Calculated properties

HSE06 hybrid DFT predicts that In migration by the interstitial mechanism in CdTe (F-43m) (zinc-blende, charge +1) has a migration barrier (in all three dimensions) of 0.81 eV. r2SCAN on a learned potential's paths predicts that Zn migration by the interstitial mechanism in HfTiZn2In (Amm2) (path: the easiest) has a migration barrier of 0.02 eV. r2SCAN meta-GGA gives C migration by the interstitial mechanism in HfSiO4 (zircon-type, charge +4) (remark: this method missed its lab check) a migration barrier (along [0 0 1]) of 2.10 eV. HSE06 hybrid DFT gives V_Hf-mediated W_Hf diffusion in monoclinic HfO₂ (-2 charge state) (remark: The r2SCAN search in the smaller supercell gave a path whose top lies 0.2 eV above this path's highest saddle in that same cell; this method missed its lab check) a migration barrier (along [0 0 1]) of 3.37 eV. r2SCAN meta-GGA gives Li migration by the interstitial mechanism in TiO2 (P42/mnm) (rutile, charge +1) (remark: The lowest form's or the saddle's largest moves, in the smaller cell and then in HSE06, add up to over 0.8 Å, so HSE06's value is less sure) a migration barrier (along [0 0 1]) of 0.01 eV and a upper bound on the migration barrier (in all three dimensions) of 1.34 eV. RPA+ on r2SCAN's orbitals gives diffusion of interstitial magnesium in rutile SnO₂ (+2 charge state) (remark: this method missed its lab check) a migration barrier (along [0 0 1]) of 0.30 eV. RPA+ on r2SCAN's orbitals predicts that diffusion of interstitial germanium in ZnTe (+2 charge state) (remark: this method missed its lab check) has a migration barrier (in all three dimensions) of 1.32 eV. HSE06 on a learned potential's paths gives magnesium vacancy hopping in rhombohedral MgCdTe₂ (R3m) (ion charge: 2, path: the easiest) a migration barrier of 0.82 eV. r2SCAN meta-GGA predicts that diffusion of interstitial zinc in orthorhombic YF₃ (neutral) (remark: this method missed its lab check) has a migration barrier (along [0 1 0]) of 0.47 eV. HSE06 hybrid DFT gives diffusion of interstitial silicon in GaN (+4 charge state) (remark: In r2SCAN another form that isn't compact lies up to 0.1 eV below the one that the barrier counts from; this method missed its lab check) a migration barrier (within the (0 0 1) plane) of 1.89 eV. r2SCAN meta-GGA predicts that N migration by the interstitial mechanism in Ti (P63/mmc) (hcp) has a migration barrier (in all three dimensions) of 2.50 eV. HSE06 hybrid DFT gives diffusion of interstitial zinc in AlN (neutral) a migration barrier (within the (0 0 1) plane) of 0.41 eV. r2SCAN meta-GGA predicts that diffusion of interstitial aluminum in GaSb (+1 charge state) has a migration barrier (in all three dimensions) of 1.75 eV. r2SCAN meta-GGA gives diffusion of interstitial fluorine in rutile GeO₂ (-1 charge state) a migration barrier (along [0 0 1]) of 0.10 eV and a upper bound on the migration barrier (in all three dimensions) of 1.50 eV. r2SCAN+U on a learned potential's paths predicts that oxygen vacancy hopping in pyrochlore Mn₂Sc₂O₇ (ion charge: -2, path: the easiest) has a migration barrier of 0.79 eV. RPA+ on HSE06's orbitals predicts that V_O-mediated Cl_O diffusion in monoclinic ZrO₂ (+3 charge state) (remark: this method missed its lab check) has a migration barrier (within the (1 0 0) plane) of 1.89 eV. r2SCAN meta-GGA gives diffusion of interstitial gold in ordered zinc-blende SiGe (+1 charge state) a migration barrier (in all three dimensions) of 0.41 eV. r2SCAN on a learned potential's paths gives calcium vacancy hopping in monoclinic Ca₃Al₂P₄ (C2/c) (ion charge: 2, path: the easiest) a migration barrier of 0.96 eV. HSE06 hybrid DFT predicts that He migration by the interstitial mechanism in SnO (P4/nmm) (tetragonal, charge 0) has a migration barrier (within the (0 0 1) plane) of 0.49 eV. r2SCAN meta-GGA gives V_N-mediated P_N diffusion in TiN a migration barrier (in all three dimensions) of 3.61 eV and a top of the highest hop in which the guest moves of 3.47 eV. HSE06 on a learned potential's paths gives zinc vacancy hopping in orthorhombic ZnSiN₂ (Pna2₁) (ion charge: 2, path: the easiest) a migration barrier of 0.89 eV. r2SCAN on a learned potential's paths gives nitrogen vacancy hopping in B1 ZrN (path: the easiest) a migration barrier of 3.35 eV. HSE06 hybrid DFT gives Ti migration by the interstitial mechanism in Y2O3 (bixbyite, charge +4) (remark: r2SCAN's barrier changed by -0.51 eV from the smaller supercell to the larger, so it may not be converged in the cell's size; r2SCAN's value in the smaller cell, where this and the later corrections are taken, differs from the larger cell's by 0.52 eV; this method missed its lab check) a migration barrier (in all three dimensions) of 1.85 eV. CCSD(T) embedded in RPA+ gives lithium vacancy hopping in rock-salt LiCl (-1 charge state) a migration barrier (one hop, over the shortest distance, 3.61 Å) of 0.43 eV. r2SCAN meta-GGA predicts that V_N-mediated P_N diffusion in β-Si₃N₄ (+1 charge state) (remark: At the highest saddle the closed shell isn't the lowest electronic state) has a migration barrier (along [0 0 1]) of 4.92 eV, a top of the highest hop in which the guest moves of 2.96 eV and a upper bound on the migration barrier (in all three dimensions) of 5.11 eV. Experimentally, Nb (Im-3m) has an activation energy of diffusion of 131.2 kcal/mol (for Mo, intrinsic diffusion coefficient, diffusion couple). r2SCAN meta-GGA gives V_Nb-mediated Mo_Nb diffusion in Nb a migration barrier (in all three dimensions) of 1.19 eV, a top of the highest hop in which the guest moves of 1.19 eV, an activation energy of diffusion of 3.92 eV, a vacancy formation energy of 2.82 eV and a solute-vacancy binding energy (positive if they attract) of 0.10 eV. HSE06 hybrid DFT gives S migration by the interstitial mechanism in In2O3 (bixbyite, charge +2) (remark: this method missed its lab check) a migration barrier (in all three dimensions) of 1.53 eV. r2SCAN on a learned potential's paths predicts that Ca migration by the vacancy mechanism in CaPd2Si2 (I4/mmm) (path: the easiest) has a migration barrier of 3.38 eV. r2SCAN meta-GGA predicts that diffusion of interstitial gold in MgO (+1 charge state) (remark: this method missed its lab check) has a migration barrier (in all three dimensions) of 0.41 eV. r2SCAN meta-GGA predicts that Al migration by the interstitial mechanism in MoS2 (P63/mmc) (bulk 2H, charge +1) has a migration barrier (within the (0 0 1) plane) of 1.39 eV. r2SCAN on a learned potential's paths predicts that copper vacancy hopping in monoclinic Cu₂Nb₈O₂₁ (C2/m) (ion charge: 1, path: the easiest) has a migration barrier of 1.13 eV. RPA+ on HSE06's orbitals gives diffusion of interstitial lithium in zircon-type ZrSiO₄ (+1 charge state) (remark: this method missed its lab check) a migration barrier (along [0 0 1]) of 0.07 eV.